Computed values

[HISS+SOC] rhombohedral SnSbSe₃ (space group R3̄) (remark: doubtful: the gap is so narrow that the bands may be crossed or inverted): calculated direct gap Eg,dir = 0.098 eV
[DFT (r2SCAN)] cubic PtGeTe (space group P2₁3): ρ_calc = 10.52 g/cc, energy relative to the most stable decomposition products = 29 meV atom⁻¹, cohesive energy (E_coh) = 4.42 eV atom⁻¹
[DFT (r2SCAN)] Rh4IrGa5 (space group P4/mmm): rigidity modulus = 75.2 GPa, Young's modulus (Y) = 202 GPa, Poisson's ratio σ = 0.34, ρ_calc = 11.6 g/cc, hydrostatic bulk modulus = 217 GPa, Ranganathan–Ostoja-Starzewski anisotropy index = 0.03
[r2SCAN+U] rhombohedral Mg₂NiWO₆ (space group R3): Vzz at the Ni nucleus = 0.127 ×10²¹ V/m², ηQ(Ni) = 0.00, Ni quadrupolar coupling constant CQ (absolute value) = 0.499 MHz, highest pure quadrupole resonance frequency of nickel = 0.249 MHz, Vzz at the W nucleus = 3.44 ×10²¹ V/m², ηQ(W) = 0.00
[TASK] monoclinic Ba₂Sr₂AsSbCl₂ (space group P2/m): conduction-band effective mass = 0.48 mₑ
[DFT (r2SCAN)] monoclinic PbSiO₄ (space group P2/c): mean distance between the lead site and the 6 closest atoms = 2.196 Å
[hybrid DFT (HSE06)] orthorhombic HfO₂ (space group Pca2₁), Y_Hf-Sc_Hf (remark: the host may rearrange around Sc_Hf–Y_Hf(0)): metastable (-/0) charge transition level above the VBM = 1.10 eV, metastable (-/0) charge transition level below the CBM = 4.99 eV
[r2SCAN + spin-orbit coupling] monoclinic Cu₂SiSe₃ (space group Cc), conduction electrons (remark: The undoped crystal's own electrons and holes change the coefficient by 10 μV/K or more up to 10¹⁸ per cm³ at 900 K, and the second set's often at heavier doping and lower temperature too. Those values hang on the gap, and on giving electrons and holes the same relaxation time. r2SCAN usually makes a gap too narrow. HSE06 gives these bands a gap of 1.37 eV): maximum PF/τ at room temperature with a Seebeck coefficient of at least 100 μV/K in magnitude = 1.4 ×10¹⁰ W/(m K² s), maximum PF/τ at 600 K with a Seebeck coefficient of at least 100 μV/K in magnitude = 15 ×10¹⁰ W/(m K² s)
[r2SCAN+rVV10] triclinic SiOCl₂ (space group P1̄): average volume per atom = 22.3 Å³/atom
[r2SCAN+rVV10] triclinic TlReCl₄ (space group P1̄): Vzz at the Tl nucleus = 8.71 ×10²¹ V/m², ηQ(Tl) = 0.40, Vzz at the Re nucleus = 47.2 ×10²¹ V/m², ηQ(Re) = 0.01, Re quadrupolar coupling constant CQ (absolute value) = 2214 MHz, highest pure quadrupole resonance frequency of rhenium = 664 MHz
[r2SCAN+D3(BJ)] tetragonal ZrZn (space group P4/mmm) (remark: doubtful): mean carrier speed at the Fermi energy = 3.130 10⁵ m/s
[r2SCAN+U] triclinic TiV(PO₄)₂ (space group P1): energy offset ΔE to the next same-spin valence band = 0.61 eV, ΔE to VB top of opposite spin = 0.21 eV
[dielectric-dependent PBE0] a-Sc₀.₆Si₀.₄O₁.₀₃N₀.₄₄/SiGe₃ interface (remark: a learned potential made the glass; this method failed its lab check): calculated electronic band gap of the insulating layer = 5.288 eV
[HSE06 with spin-orbit coupling] SrAgAs (space group P63/mmc): SOC-included electronic gap at the HSE06 level = 0.32 eV, E_inv (HSE06, negative for inverted bands) = 0.32 eV
[DFT (r2SCAN)] orthorhombic CuGaS₂ (space group Pmn2₁): calculated bandgap energy = 0.00 eV; vs observed: CuGaS2 (chalcopyrite, I-42d): band gap 2.43 eV (direct)
[HSE06 + spin-orbit coupling] tetragonal Na₂PdH₂ (space group I4/mmm), conduction electrons: 600 K Seebeck coefficient when doped to 1e+18 carriers per cubic centimeter = -50 uV/K, 600 K Seebeck coefficient when doped to 1e+19 carriers per cubic centimeter = -50 uV/K, 600 K Seebeck coefficient when doped to 1e+20 carriers per cubic centimeter = -54 uV/K, 600 K Seebeck coefficient when doped to 1e+21 carriers per cubic centimeter = -41 uV/K
[MS-PBEl] cubic Ca₆CrSO₇ (space group F4̄3m): calculated bandgap energy = 0.00 eV
[DFT (r2SCAN)] orthorhombic ZrPd₃Au₄ (space group Immm): Im ε_inter at ħω = 3 eV = 13, Im ε_inter at ħω = 5 eV = 6.6
[hybrid DFT (HSE06)] Ge, Fᵢ-Sb_Ge (remark: shallow levels aren't counted): most favorable charge state for all EF from VBM to CBM = 0 e
[DFT (r2SCAN)] monoclinic NbPd₈Cu₂ (space group C2/m): volume-specific absorption cross-section σ_abs/V of a small sphere in H₂O (400–700 nm) = 12 μm²/μm³, volume-specific absorption cross-section σ_abs/V of a small sphere in H₂O (700–1350 nm) = 2.8 μm²/μm³
[r2SCAN+U] triclinic MgNi₂O₄ (space group P1̄): Vzz at the Mg nucleus = 0.75 ×10²¹ V/m², ηQ(Mg) = 0.54, Mg quadrupolar coupling constant CQ (absolute value) = 3.62 MHz, highest pure quadrupole resonance frequency of magnesium = 1.03 MHz
[DFT-PBEsol] monoclinic BeZn₃SeTe₃ (space group Cm), point defect V_Se⁰, 32-atom cell, from the pure elements: energy of formation = 3.55 eV
[DFT (r2SCAN)] ZrSn4O10 (space group P-1): electronic contribution to the dielectric constant from r2SCAN = 4.16
[r2SCAN, without spin-orbit coupling, at 300 K] alpha-PbO2-type GeO₂: electron density-of-states effective mass = 0.25 mₑ, hole DOS mass = 4.84 mₑ